Task: estimate the PET-OMAD-S (machine-learned potential) result for ScAlN2 (scandium aluminum nitride) in P4/mmm, #123.
Answer: cell volume (4 atoms) 39.65 Å³

Task: estimate the r²SCAN+rVV10 result for ThO2 (thorium oxide) in Fm-3m, #225.
Answer: cell volume 174.5 Å³, number of formula units Z 4 and volume per atom 14.54 Å³

Task: estimate the r²SCAN+rVV10 result for NiCN2 in P63/mmc.
Answer: cell volume (8 atoms) 77.36 Å³

Task: estimate the r2SCAN meta-GGA result for InGa4Al2As7 (indium gallium aluminum arsenide) in R3m, #160.
Answer: cell volume (hexagonal axes, 42 atoms) 990.6 Å³

Task: estimate the DFT-LDA result for hexagonal FeGe.
Answer: cell volume 80.22 Å³ and number of formula units Z 3

Task: estimate the DFT (PBE) result for L12 NbRu3 in Pm-3m.
Answer: cell volume (4 atoms) 58.98 Å³

Task: estimate the r2SCAN meta-GGA result for CsAu2As (cesium gold arsenide) in Fd-3m, #227.
Answer: cell volume 1355 Å³ and number of formula units Z 8

Task: estimate the r²SCAN+D4 result for Zn2Ga2O5 (zinc gallium oxide) in R3m, #160.
Answer: cell volume (hexagonal axes, Z = 3) 291.4 Å³

Q: What does r2SCAN meta-GGA give for Cu8Ge2S9 in I-4m2, #119?
A: The cell volume (Z = 2) is 681.7 Å³.

Task: estimate the r2SCAN meta-GGA result for Y6Hf12Ga4N9 in C2/m.
Answer: cell volume (Z = 2) 1010 Å³

Task: estimate the SevenNet-0 (machine-learned potential) result for dolomite-type CaB2SnO6.
Answer: cell volume (hexagonal axes) 341.9 Å³, number of formula units Z 3 and volume per atom 11.40 Å³

Q: What does rev-vdW-DF2 give for Zn2Sb2O5 in P-3m1, #164?
A: The cell volume is 119.1 Å³ and the number of atoms in the cell is 9.